DFT results

compound  space group  functional  DOS(EF) [per eV per atom]
tetragonal SrCu4Al4  #87  DFT (r2SCAN)  0.18